Mobile holes (h⁺) in Cs2GeCl6 [Fm-3m, No. 225] was studied in r2SCAN+SOC, where its Seebeck coefficient at 600 K and a carrier concentration of 1e+18 cm⁻³ equals 804 μV K⁻¹, its Seebeck coefficient at 600 K and a carrier concentration of 1e+19 cm⁻³ equals 605 μV K⁻¹, its Seebeck coefficient at 600 K and a carrier concentration of 1e+20 cm⁻³ equals 407 μV K⁻¹ and its Seebeck coefficient at 600 K and a carrier concentration of 1e+21 cm⁻³ equals 209 μV K⁻¹.
Within r2SCAN+rVV10, Ba2ScAlSe5 [Cmc2_1, No. 36] (at 300 kelvin) is found to have a lattice thermal conductivity of 2.0 W/mK, an isotopically pure lattice thermal conductivity of 2.0 W/mK, a κL at 100 nm grain size of 1.4 W/mK, a thermal diffusivity α (lattice only) of 1.4 mm²/s, a constant-volume volumetric heat capacity ρc_v of 1.41 MJ/(m³ K) and a heat-capacity-weighted phonon–phonon linewidth in per cent of frequency of 1.6.
Within r2SCAN with HSE06 band edges, substitutional aluminum on the silicon site (Al_{Si}) in Ba3Ca2Si2N6 [C2/c, No. 15] is found to have a zero-phonon line energy E_ZPL for capture of an electron by the defect with charge 0 of 2.00 eV, a structural relaxation energy after a defect of charge 0 captures an electron of 0.37 eV, an avg. phonon energy (e⁻ capture at q = 0) of 54 meV and a luminescence band maximum for radiative capture of an electron by the defect with charge 0 of 1.63 eV.
a-La27.5Mg9.4Hf4.1O58.9 was studied in r2SCAN+rVV10 (remark: a learned potential made the glass; this method failed its lab check; its conductivities tend to be low), where its thermal conductivity (Allen-Feldman, 100 K) equals 0.427 W/mK, its thermal conductivity (Allen-Feldman, 150 K) equals 0.572 W/mK, its thermal conductivity (Allen-Feldman, 200 K) equals 0.669 W/mK, its thermal conductivity (Allen-Feldman, 250 K) equals 0.733 W/mK, its thermal conductivity (Allen-Feldman, 400 K) equals 0.826 W/mK and its thermal conductivity (Allen-Feldman, 500 K) equals 0.852 W/mK.
SrV2O6 [C222] was studied in r²SCAN, where its effective hole mass parallel to a equals 3.8 mₑ, its c-axis hole effective mass equals 11 mₑ and its effective hole mass parallel to b equals 12 mₑ.
The (0001) facet of Eu3Cu2Zn2P4 [P-3m1, No. 164] (Zn-terminated, with P beneath) was studied in r²SCAN, where its mean tensile surface stress (τ11 + τ22)/2 equals 0.9 N/m.
Within r²SCAN, a neutral aluminum vacancy (V_{Al}) in Y3AlN [Pm-3m, No. 221] (in the aluminum-rich limit) is found to have a defect formation energy (no ionic relaxation) of 4.09 eV.
Within r2SCAN shifted to the HSE06 gap, MgAl2O4 [R3m, No. 160] is found to have a refractive index in the long-wavelength limit of 1.67, an ε_inf of 2.80, a 589 nm refractive index of 1.69, a double refraction at long wavelengths of 0.000, a Δn at 589 nm of 0.000 and an Abbe number of 77. As measured, MgAl2O4 (Fd-3m) has an electronic permittivity of 3 (from n squared). As measured, MgAl2O4 (cubic spinel, Fd-3m) has a refractive index of 1.72 (ceramic).
Sc3CuZn2 [P4/mmm, No. 123] was studied in r²SCAN, where its heat of formation equals -0.4 eV per atom.
Within r²SCAN, SrCu2Se2 [Pnma, No. 62] is found to have a formation energy relative to the convex hull of 35 meV atom⁻¹, a crystal binding energy relative to isolated atoms of 3.94 eV per atom and a density of 6.06 g/cc.
WCl6 [P-3m1, No. 164] was studied in r2SCAN+rVV10, where its closest W–Cl contact distance equals 2.29 angstrom.
SrTiTeO6 [P-31c, No. 163] was studied in r²SCAN, where its magnitude of the O quadrupole coupling constant equals 5.60 MHz and its highest pure quadrupole resonance frequency of oxygen equals 1.67 MHz.
zinc-blende GaAs [F-43m] was studied in MPB, on r2SCAN with the gap of HSE06, where its smallest distance between the centers of two waveguides for 1550 nm light equals 1083 nm.
CaMg5N4 [C2] was studied in r2SCAN+D4, where its volume equals 13 Å3/atom.
The 121Sb Mössbauer spectrum of In3SbTe2 [I4/mmm] was studied in r2SCAN+rVV10, where its δ(Sb) relative to InSb equals -0.76 mm/s, its electric quadrupole interaction parameter eQV_zz for antimony equals -2.77 mm/s, its EFG Vzz (Sb) equals 6.33 ×10²¹ V/m² and its ηQ(Sb) equals 0.00.
Within r2SCAN+U, Ba2TaMoO6 [Fm-3m, No. 225] is found to have a Mo-projected spin moment magnitude from a calculation with spin-orbit coupling of 1.68 μ_B.